First-principles data

Pt6GaSn (P4/mmm) by r2SCAN → permittivity at 633 nm (ε1) 9.8, permittivity at 633 nm (ε2) 48
tetragonal Ba-Sr-Ca-Pt compound BaSr2CaPt (P4/mmm) by r2SCAN → permittivity at 633 nm (ε1) -2.9, permittivity at 633 nm (ε2) 9.7
TaPt3Al2 (P4/mmm) by r2SCAN → permittivity at 633 nm (ε1) -3.1, permittivity at 633 nm (ε2) 14
monoclinic La4SiTe2Se (P2/m) by r2SCAN+rVV10 → permittivity at 633 nm (ε1) 4.2, permittivity at 633 nm (ε2) 5.7